Crystal, Space group, Case, Theory, Remark, Result
amorphous Hf52Sr39Y9 oxynitride with 7% N, -, -, r²SCAN+rVV10, a learned potential made the glass, isochoric specific heat capacity from harmonic phonons at 100 K 0.150 J g⁻¹ K⁻¹; isochoric specific heat capacity from harmonic phonons at 150 K 0.213 J g⁻¹ K⁻¹; isochoric specific heat capacity from harmonic phonons at 200 K 0.259 J g⁻¹ K⁻¹; isochoric specific heat capacity from harmonic phonons at 250 K 0.292 J g⁻¹ K⁻¹; isochoric specific heat capacity from harmonic phonons at 300 K 0.315 J g⁻¹ K⁻¹; isochoric specific heat capacity from harmonic phonons at 400 K 0.344 J g⁻¹ K⁻¹
tetragonal Ca1 F8 Li2 Pb1, I4̄, -, r2SCAN meta-GGA, -, energy above the hull (EAH) 5 meV/atom; E_coh 4.29 eV per atom; volumetric mass density 4.88 g/cm^3; formation energy with SOC -3.007 eV per atom
orthorhombic Mg1 Ru1 Si1, Fmmm, -, r2SCAN meta-GGA, -, Ru quadrupolar coupling constant C_Q (absolute value) 47.5 MHz; highest Ru NQR frequency 14.2 MHz; electric field gradient V_zz at Si 8.10 ×10²¹ V/m²; EFG asymmetry parameter η at the Si site 0.48
orthorhombic La1 Te3 Y1, Cmcm, -, r²SCAN+rVV10, -, electric field gradient V_zz at La -6.27 ×10²¹ V/m²; EFG asymmetry parameter η at the La site 0.57; La quadrupolar coupling constant C_Q (absolute value) 31.2 MHz; highest La NQR frequency 6.46 MHz; electric field gradient V_zz at Y -3.00 ×10²¹ V/m²; EFG asymmetry parameter η at the Y site 0.01
tetragonal Ca3 Mg4 Sc1, P4/mmm, -, r2SCAN meta-GGA, -, magnetisation μ_0M 0.013 T; spin polarization at the Fermi level -4 %
monoclinic Fe2 Ge4 Ho3, C2/m, -, r2SCAN meta-GGA, -, bulk modulus B_0 94 GPa
KMg4Bi3, P4/mmm, -, r²SCAN+rVV10, -, energy offset between the first and second valence bands 0.19 eV
monoclinic Bi14 O36 Se5, C2, hole transport, r²SCAN + SOC, "The holes are so heavy that they may hop rather than move in bands, which the calculation assumes", S at carrier concentration 1e+18 cm⁻³ and T = 600 K 734 μV/K; S at carrier concentration 1e+19 cm⁻³ and T = 600 K 536 μV/K; S at carrier concentration 1e+20 cm⁻³ and T = 600 K 339 μV/K; S at carrier concentration 1e+21 cm⁻³ and T = 600 K 151 μV/K